When a (010) slab of HgSn3SbAs (space group P2_1/m, monoclinic) (film 8.2 angstroms in thickness) is calculated with DFT-PBEsol, the workfunction is 4.29 eV.

We ran DFT-r2SCAN on a (10-11) slab of Pd25Ge9 (space group P-3, trigonal) (outermost layer Pd (out of 3 Pd), subsurface Pd) and found that its workfunction is 4.63 eV.

When a (001) slab of FeCoNi (space group Pnma, orthorhombic) (film 14.9 angstroms in thickness) is calculated with optPBE-vdW, the workfunction is 4.42 eV.

In experiments on Cr (Im-3m), the work function is 4.46 eV (single crystal, (100) face). When a (100) slab of A15 chromium (outermost layer Cr, subsurface 3 Cr) is calculated with DFT-r2SCAN, the workfunction is 4.31 eV.

When a (110) slab of TaNiAl2 (space group P4/mmm, tetragonal) (film 6.0 angstroms in thickness) is calculated with vdW-DF-C09, the workfunction is 4.34 eV.

We ran DFT-r2SCAN on the (110) surface of Mg5Ni (space group P4/mmm) (6.6 Å film) and found that its workfunction is 3.74 eV.

When the (20-1) surface of Zr4PtSi4 (space group C2/m) is calculated with DFT-r2SCAN, the workfunction is 4.24 eV.

When the (110) surface of MnCoIrSi (space group F-43m) is calculated with DFT-r2SCAN, the workfunction is 4.72 eV.

When a (010) slab of Ca2NiCuSn4 (space group Amm2, orthorhombic) (film 10.9 angstroms in thickness) is calculated with DFT-r2SCAN, the workfunction is 3.83 eV.

We ran DFT-r2SCAN on the (0001) surface of CoNi3Cu2 (space group P-3m1) (6.1 Å film) and found that its workfunction is 5.20 eV.

When a (010) slab of Fe5Ir (space group Cmmm, orthorhombic) is calculated with DFT-r2SCAN, the workfunction is 3.59 eV.

We ran DFT-r2SCAN on a (001) slab of YCo4B4 (space group P4_2/nmc, tetragonal) (outermost layer Y, subsurface 2 Co) and found that its workfunction is 2.30 eV.

We ran DFT-r2SCAN on a (114) slab of La3Ni4Si4 (space group Immm, orthorhombic) (spin-paired calculation) and found that its workfunction is 3.34 eV.

When a (10-10) slab of CaNiAl9 (space group P6_3/mmc, hexagonal) (outermost layer Al, subsurface 4 Al) is calculated with DFT-r2SCAN, the workfunction is 3.88 eV.

We ran DFT-r2SCAN on a (10-2) slab of CaP4 (space group P2_1/c, monoclinic) (outermost layer P, subsurface P and Ca) and found that its workfunction is 4.05 eV.

We ran DFT-r2SCAN on the (103) surface of TbCo2Si2 (space group I4/mmm) (ending in Co over Si) and found that its workfunction is 4.12 eV.